amorphous germanium-oxygen (33.3 at.% Ge and 66.7 at.% O), Li interstitial defect
functional: HSE06
remark: this method failed its lab check; a learned potential made the glass
standard deviation over sites of the +1/0 transition level above the valence band edge: 0.29 eV

amorphous La2O3, Ti on La's site
functional: HSE06
remark: this method failed its lab check; a learned potential made the glass
standard deviation over sites of the +1/0 transition level above the valence band edge: 0.30 eV
standard deviation over sites of the 0/-1 transition level above the valence band edge: 0.30 eV

amorphous tantalum-oxygen (28.6 at.% Ta and 71.4 at.% O), Br interstitial defect
functional: HSE06
remark: this method failed its lab check; a learned potential made the glass
standard deviation over sites of the +1/0 transition level above the valence band edge: 0.46 eV
standard deviation over sites of the 0/-1 transition level above the valence band edge: 0.32 eV
standard deviation over sites of the +1/-1 transition level above the valence band edge: 0.22 eV

amorphous lanthanum-silicon-oxygen (18.2 at.% La, 18.2 at.% Si and 63.6 at.% O), C substitutional on Si
functional: HSE06
remark: this method failed its lab check; a learned potential made the glass
standard deviation over sites of the 0/-1 transition level above the valence band edge: 0.54 eV
standard deviation over sites of the -1/-2 transition level above the valence band edge: 0.43 eV
standard deviation over sites of the 0/-2 transition level above the valence band edge: 0.42 eV

amorphous titanium-oxygen (33.3 at.% Ti and 66.7 at.% O), F interstitial defect
functional: HSE06
remark: this method failed its lab check; a learned potential made the glass; the carrier often lies away from the defect
standard deviation over sites of the 0/-1 transition level above the valence band edge: 0.29 eV

amorphous gallium-oxygen (40 at.% Ga and 60 at.% O), Cd substitutional on Ga
functional: HSE06
remark: this method failed its lab check; a learned potential made the glass
standard deviation over sites of the 0/-1 transition level above the valence band edge: 0.12 eV

amorphous zirconium-aluminum-oxygen (18.2 at.% Zr, 18.2 at.% Al and 63.6 at.% O), B interstitial defect
functional: HSE06
remark: this method failed its lab check; a learned potential made the glass; the carrier often lies away from the defect
standard deviation over sites of the +3/+2 transition level above the valence band edge: 0.18 eV

amorphous silicon-nitrogen-oxygen (40 at.% Si, 40 at.% N and 20 at.% O), Li interstitial defect
functional: HSE06
remark: this method failed its lab check in oxides; a learned potential made the glass; the carrier often lies away from the defect
standard deviation over sites of the +1/0 transition level above the valence band edge: 0.35 eV

amorphous LaAlO3, Ga on La's site
functional: HSE06
remark: this method failed its lab check; a learned potential made the glass
standard deviation over sites of the 0/-1 transition level above the valence band edge: 0.27 eV
standard deviation over sites of the -1/-2 transition level above the valence band edge: 0.16 eV
standard deviation over sites of the 0/-2 transition level above the valence band edge: 0.18 eV

amorphous aluminum-nitrogen-oxygen (42.9 at.% Al, 14.3 at.% N and 42.9 at.% O), Ge substitutional on Al
functional: HSE06
remark: this method failed its lab check in oxides; a learned potential made the glass
standard deviation over sites of the +1/0 transition level above the valence band edge: 0.57 eV
standard deviation over sites of the 0/-1 transition level above the valence band edge: 0.48 eV
standard deviation over sites of the +1/-1 transition level above the valence band edge: 0.44 eV

amorphous silicon-nitrogen-oxygen (36.4 at.% Si, 18.2 at.% N and 45.5 at.% O), Ag interstitial defect
functional: HSE06
remark: this method failed its lab check in oxides; a learned potential made the glass; HSE06 spreads holes too much in silica; often metastable; the carrier often lies away from the defect
standard deviation over sites of the +2/+1 transition level above the valence band edge: 0.19 eV

amorphous hafnium-silicon-nitrogen-oxygen (18.2 at.% Hf, 18.2 at.% Si, 18.2 at.% N and 45.5 at.% O), As substitutional on Si
functional: HSE06
remark: this method failed its lab check in oxides; a learned potential made the glass
standard deviation over sites of the +1/0 transition level above the valence band edge: 0.58 eV
standard deviation over sites of the 0/-1 transition level above the valence band edge: 0.32 eV
standard deviation over sites of the +1/-1 transition level above the valence band edge: 0.43 eV